Computed values

| compound | symmetry | functional | remark | net moment [μB/formula unit] |
|---|---|---|---|---|
| HfTe | P-6m2 | r2SCAN+D4 | - | 0.00 |
| Na2RhH2 | I4/mmm | r2SCAN+rVV10 | - | 0.00 |
| Fe4HfY | F-43m, No. 216 | PBEsol | - | 6.00 |
| antifluorite Be2C | - | r²SCAN | - | 0.00 |
| LiNiGe | Pnma | r²SCAN | - | 0.00 |
| Mo5N6 | P63/mcm, No. 193 | r2SCAN+rVV10 | - | 0.00 |
| YNbN2 | Cm | PBE | - | 0.00 |
| As3Ba2La7Se6 | I4/mmm, No. 139 | r²SCAN | - | 0.00 |
| Rh2GeTe2 | P63/mmc | r2SCAN+rVV10 | - | 0.00 |
| Al2BaGe2 | Pnma, No. 62 | PBE | - | 0.00 |
| F9K3NiZn2 | P-3m1, No. 164 | r2SCAN+U | - | 0.00 |
| LiO2Tl | I41/amd, No. 141 | r2SCAN+rVV10 | - | 0.00 |
| rock-salt MgSe | Fm-3m | PBEsol | - | 0.00 |
| FeNi3Pd | P-1, No. 2 | LDA | - | 4.99 |
| Co2KP2 | I4/mmm, No. 139 | r2SCAN+rVV10 | - | 0.00 |
| C2OsRe2W | P3m1, No. 156 | r²SCAN | - | 0.00 |
| InO4Os | P-421m, No. 113 | r²SCAN | - | 0.00 |
| Fe2GeO5 | Pmc21 | HSE06 | - | 0.00 |
| CoMnO2 | Pmn21, No. 31 | r²SCAN | - | 0.00 |
| AgPd2Sn | Fm-3m, No. 225 | r²SCAN | - | 0.00 |
| GdZrO4 | P-1 | r²SCAN | - | 0.17 |
| L12 MnPd3 | Pm-3m, No. 221 | PBEsol | other calculations of this phase find no net moment | 4.37 |
| Ca2MgPd13Si2 | P4/mmm, No. 123 | r²SCAN | - | 0.00 |
| AsGdPd | R3m, No. 160 | r²SCAN | the magnetic order is undecided | 0.00 |